Calculated properties

r2SCAN+rVV10 predicts that C16H16NOP in P21 has a Vzz at the N nucleus of -5.76 ×10²¹ V/m², a (Vxx − Vyy)/Vzz at the N site of 0.09, an abs(CQ) for N of 2.85 MHz and a highest NQR transition frequency for N of 2.20 MHz. r²SCAN gives Hf6PdSb2 in P-62m a Vzz at the Pd nucleus of 13.6 ×10²¹ V/m², a (Vxx − Vyy)/Vzz at the Pd site of 0.00, an abs(CQ) for Pd of 217 MHz, a highest NQR transition frequency for Pd of 65.0 MHz, a Vzz at the Sb nucleus of -0.73 ×10²¹ V/m² and a (Vxx − Vyy)/Vzz at the Sb site of 0.00. r²SCAN predicts that ε-NbN has a Vzz at the Nb nucleus of -3.82 ×10²¹ V/m², a (Vxx − Vyy)/Vzz at the Nb site of 0.00, an abs(CQ) for Nb of 29.6 MHz and a highest NQR transition frequency for Nb of 4.93 MHz. r²SCAN predicts that YIr3Si7 in R-3c has a Vzz at the Y nucleus of 3.20 ×10²¹ V/m² and a (Vxx − Vyy)/Vzz at the Y site of 0.00. r²SCAN gives La2YZnO in P4/mmm a Vzz at the O nucleus of 0.17 ×10²¹ V/m², a (Vxx − Vyy)/Vzz at the O site of 0.00, an abs(CQ) for O of 0.104 MHz and a highest NQR transition frequency for O of 0.031 MHz. r2SCAN+rVV10 gives RbCmPo2 in R-3m a Vzz at the Rb nucleus of -2.69 ×10²¹ V/m², a (Vxx − Vyy)/Vzz at the Rb site of 0.00, an abs(CQ) for Rb of 8.68 MHz, a highest NQR transition frequency for Rb of 4.34 MHz, a Vzz at the Po nucleus of -0.53 ×10²¹ V/m² and a (Vxx − Vyy)/Vzz at the Po site of 0.29. r²SCAN gives Cu2Ti in I4/mmm a Vzz at the Ti nucleus of 2.40 ×10²¹ V/m², a (Vxx − Vyy)/Vzz at the Ti site of 0.00, an abs(CQ) for Ti of 14.3 MHz, a highest NQR transition frequency for Ti of 3.07 MHz, a Vzz at the Cu nucleus of 0.96 ×10²¹ V/m² and a (Vxx − Vyy)/Vzz at the Cu site of 0.00. r2SCAN+U gives Ba2Fe11Ge2O22 in P-3m1 a Vzz at the Ba nucleus of 3.08 ×10²¹ V/m², a (Vxx − Vyy)/Vzz at the Ba site of 0.00, an abs(CQ) for Ba of 17.6 MHz, a highest NQR transition frequency for Ba of 8.79 MHz, a Vzz at the Ge nucleus of 9.28 ×10²¹ V/m² and a (Vxx − Vyy)/Vzz at the Ge site of 0.00. r2SCAN+U+rVV10 gives RbTlCoBr4 in P21/m a Vzz at the Co nucleus of 1.04 ×10²¹ V/m², a (Vxx − Vyy)/Vzz at the Co site of 0.48, an abs(CQ) for Co of 10.6 MHz and a highest NQR transition frequency for Co of 2.21 MHz. r²SCAN predicts that Ni2Lu7Te2 in Imm2 has a Vzz at the Ni nucleus of 5.15 ×10²¹ V/m², a (Vxx − Vyy)/Vzz at the Ni site of 0.22, an abs(CQ) for Ni of 20.2 MHz and a highest NQR transition frequency for Ni of 10.2 MHz. r2SCAN+U predicts that MgCuP4O12 in C2/c has a Vzz at the Cu nucleus of -23.2 ×10²¹ V/m², a (Vxx − Vyy)/Vzz at the Cu site of 0.72, an abs(CQ) for Cu of 123 MHz, a highest NQR transition frequency for Cu of 66.7 MHz, a Vzz at the Mg nucleus of 0.23 ×10²¹ V/m² and a (Vxx − Vyy)/Vzz at the Mg site of 0.28. r2SCAN+rVV10 predicts that In2TlNaI8 in I-4m2 has a Vzz at the Na nucleus of -0.129 ×10²¹ V/m², a (Vxx − Vyy)/Vzz at the Na site of 0.00, an abs(CQ) for Na of 0.324 MHz, a highest NQR transition frequency for Na of 0.162 MHz, a Vzz at the Tl nucleus of 0.66 ×10²¹ V/m² and a (Vxx − Vyy)/Vzz at the Tl site of 0.00. r²SCAN gives ReUB3 in P63/mmc a Vzz at the Re nucleus of -8.84 ×10²¹ V/m², a (Vxx − Vyy)/Vzz at the Re site of 0.04, an abs(CQ) for Re of 414 MHz, a highest NQR transition frequency for Re of 124 MHz, a Vzz at the B nucleus of 0.62 ×10²¹ V/m² and a (Vxx − Vyy)/Vzz at the B site of 0.10. r2SCAN+rVV10 gives CsTl2AgI4 in Cmcm a Vzz at the Cs nucleus of 0.30 ×10²¹ V/m², a (Vxx − Vyy)/Vzz at the Cs site of 0.92, an abs(CQ) for Cs of 0.025 MHz, a highest NQR transition frequency for Cs of 0.005 MHz, a Vzz at the Tl nucleus of 2.47 ×10²¹ V/m² and a (Vxx − Vyy)/Vzz at the Tl site of 0.29. r2SCAN+rVV10 predicts that Ag6Br5Cl in P3m1 has a Vzz at the Cl nucleus of 0.53 ×10²¹ V/m², a (Vxx − Vyy)/Vzz at the Cl site of 0.00, an abs(CQ) for Cl of 1.04 MHz and a highest NQR transition frequency for Cl of 0.521 MHz. r2SCAN+rVV10 predicts that C14H14Cu2I2N4 in C2/c has a Vzz at the Cu nucleus of 4.22 ×10²¹ V/m², a (Vxx − Vyy)/Vzz at the Cu site of 0.70, an abs(CQ) for Cu of 22.5 MHz, a highest NQR transition frequency for Cu of 12.1 MHz, a Vzz at the I nucleus of 35.7 ×10²¹ V/m² and a (Vxx − Vyy)/Vzz at the I site of 0.41. r2SCAN+rVV10 predicts that La4Te7 in P-42m has a Vzz at the La nucleus of 5.64 ×10²¹ V/m², a (Vxx − Vyy)/Vzz at the La site of 0.22, an abs(CQ) for La of 28.1 MHz and a highest NQR transition frequency for La of 5.99 MHz. r2SCAN+U gives Np3AcTl4O12 in C2/m a Vzz at the Ac nucleus of 3.45 ×10²¹ V/m² and a (Vxx − Vyy)/Vzz at the Ac site of 0.00. r²SCAN gives Sn2ZnNi8 in Immm a Vzz at the Zn nucleus of -1.23 ×10²¹ V/m², a (Vxx − Vyy)/Vzz at the Zn site of 0.39, an abs(CQ) for Zn of 3.63 MHz, a highest NQR transition frequency for Zn of 1.06 MHz, a Vzz at the Sn nucleus of -10.6 ×10²¹ V/m² and a (Vxx − Vyy)/Vzz at the Sn site of 0.01. r²SCAN predicts that In2Zn2Au4Sr3 in P-3m1 has a Vzz at the Zn nucleus of 7.76 ×10²¹ V/m², a (Vxx − Vyy)/Vzz at the Zn site of 0.00, an abs(CQ) for Zn of 22.9 MHz, a highest NQR transition frequency for Zn of 6.87 MHz, a Vzz at the In nucleus of 0.74 ×10²¹ V/m² and a (Vxx − Vyy)/Vzz at the In site of 0.00. r2SCAN+rVV10 gives Ag3OsBr6Cl2 in C2/m a Vzz at the Cl nucleus of -12.0 ×10²¹ V/m², a (Vxx − Vyy)/Vzz at the Cl site of 0.73, an abs(CQ) for Cl of 23.7 MHz and a highest NQR transition frequency for Cl of 12.8 MHz. r²SCAN predicts that Cu2InVSe4 in Ama2 has a Vzz at the In nucleus of -4.16 ×10²¹ V/m², a (Vxx − Vyy)/Vzz at the In site of 0.13, an abs(CQ) for In of 77.6 MHz, a highest NQR transition frequency for In of 12.9 MHz, a Vzz at the V nucleus of -1.15 ×10²¹ V/m² and a (Vxx − Vyy)/Vzz at the V site of 0.88. r²SCAN predicts that Ir4Ni3W2 in C2/m has a Vzz at the W nucleus of -8.67 ×10²¹ V/m² and a (Vxx − Vyy)/Vzz at the W site of 0.89. r2SCAN+rVV10 gives LaK2SbTe4 in P2/m a Vzz at the La nucleus of 3.11 ×10²¹ V/m², a (Vxx − Vyy)/Vzz at the La site of 0.60, an abs(CQ) for La of 15.5 MHz, a highest NQR transition frequency for La of 3.20 MHz, a Vzz at the Sb nucleus of 2.56 ×10²¹ V/m² and a (Vxx − Vyy)/Vzz at the Sb site of 0.98. r²SCAN predicts that AuAg2Te3 in Immm has a Vzz at the Ag nucleus of -1.36 ×10²¹ V/m². r²SCAN gives MoCo10B3 in Fm-3m a Vzz at the Mo nucleus of 0.00 ×10²¹ V/m², a Vzz at the B nucleus of 0.19 ×10²¹ V/m², a (Vxx − Vyy)/Vzz at the B site of 0.00, an abs(CQ) for B of 0.189 MHz and a highest NQR transition frequency for B of 0.094 MHz. r²SCAN predicts that Au6Zn8Ge in R-3 has a Vzz at the Ge nucleus of 9.61 ×10²¹ V/m², a (Vxx − Vyy)/Vzz at the Ge site of 0.00, an abs(CQ) for Ge of 45.5 MHz and a highest NQR transition frequency for Ge of 7.59 MHz. r²SCAN predicts that GaAuCuMg3Y3 in P-6 has a Vzz at the Y nucleus of 4.89 ×10²¹ V/m², a (Vxx − Vyy)/Vzz at the Y site of 0.30, a Vzz at the Mg nucleus of -0.25 ×10²¹ V/m², a (Vxx − Vyy)/Vzz at the Mg site of 0.03, an abs(CQ) for Mg of 1.19 MHz and a highest NQR transition frequency for Mg of 0.357 MHz. r2SCAN+rVV10 predicts that TlAuPuSe3 in Cmcm has a Vzz at the Tl nucleus of -6.07 ×10²¹ V/m² and a (Vxx − Vyy)/Vzz at the Tl site of 0.93. r2SCAN+rVV10 gives CsGeBrF2 in P21/m a Vzz at the Cs nucleus of 4.81 ×10²¹ V/m², a (Vxx − Vyy)/Vzz at the Cs site of 0.17, an abs(CQ) for Cs of 0.399 MHz, a highest NQR transition frequency for Cs of 0.085 MHz, a Vzz at the Ge nucleus of -17.3 ×10²¹ V/m² and a (Vxx − Vyy)/Vzz at the Ge site of 0.35. r²SCAN predicts that CeY3Ru3 in R3m has a Vzz at the Y nucleus of 7.93 ×10²¹ V/m², a (Vxx − Vyy)/Vzz at the Y site of 0.43, a Vzz at the Ru nucleus of 11.6 ×10²¹ V/m², a (Vxx − Vyy)/Vzz at the Ru site of 0.29, an abs(CQ) for Ru of 129 MHz and a highest NQR transition frequency for Ru of 38.2 MHz. r²SCAN predicts that Zn2RhTi in Pmmn has a Vzz at the Zn nucleus of -1.91 ×10²¹ V/m², a (Vxx − Vyy)/Vzz at the Zn site of 0.50, an abs(CQ) for Zn of 5.63 MHz and a highest NQR transition frequency for Zn of 1.62 MHz.